r2SCAN meta-GGA run on Cu2ZnSiSe3S (Cm) finished: shear modulus = 33 GPa, Young's modulus = 86 GPa
r2SCAN+rVV10 run on Cs2MgCl4 (Pnma) finished: shear modulus = 7 GPa, Young's modulus = 18 GPa
r2SCAN meta-GGA run on CaLaIr2Al (Imm2) finished: shear modulus = 39.6 GPa, Young's modulus = 105 GPa, Poisson ratio = 0.33, density = 9.18 g/cm³, hydrostatic bulk modulus = 99.4 GPa, universal anisotropy index = 0.52
r2SCAN meta-GGA run on FNa5O16Si4Y4 (No. 82) finished: shear modulus = 54.5 GPa, Young's modulus = 141 GPa, Poisson ratio = 0.30, density = 3.95 g/cm³, hydrostatic bulk modulus = 116 GPa, universal anisotropy index = 0.11
r2SCAN meta-GGA run on Nb4RhTa5 (No. 123) finished: shear modulus = 51.3 GPa, Young's modulus = 142 GPa, Poisson ratio = 0.38, density = 13 g/cm³, hydrostatic bulk modulus = 201 GPa, universal anisotropy index = 0.12
r2SCAN meta-GGA run on Ga4La2MgPt3 (No. 115) finished: shear modulus = 32.2 GPa, Young's modulus = 87.9 GPa, Poisson ratio = 0.36, density = 9.64 g/cm³, hydrostatic bulk modulus = 108 GPa, universal anisotropy index = 0.62
r2SCAN+rVV10 run on Li2BeI4 (I-4) finished: shear modulus = 8 GPa, Young's modulus = 21 GPa
DFT (PBEsol) run on LaThCo2Ni8 (P6/mmm) finished: shear modulus = 69 GPa, Young's modulus = 183 GPa
r2SCAN meta-GGA run on BaGd2PdO5 (P4/mbm) finished: shear modulus = 65 GPa, Young's modulus = 170 GPa
r2SCAN+U run on CoO8P2Sr (No. 2) finished: shear modulus = 22.7 GPa, Young's modulus = 56.9 GPa, Poisson ratio = 0.26, density = 3.52 g/cm³, hydrostatic bulk modulus = 32.4 GPa, universal anisotropy index = 2.7
r2SCAN meta-GGA run on Ca2O6SbSc (No. 12) finished: shear modulus = 89.2 GPa, Young's modulus = 227 GPa, Poisson ratio = 0.27, density = 4.64 g/cm³, hydrostatic bulk modulus = 164 GPa, universal anisotropy index = 0.15
r2SCAN+U run on Ba2CrMoO6 (No. 139) finished: shear modulus = 102 GPa, Young's modulus = 255 GPa, Poisson ratio = 0.25, density = 6.68 g/cm³, hydrostatic bulk modulus = 169 GPa, universal anisotropy index = 0.02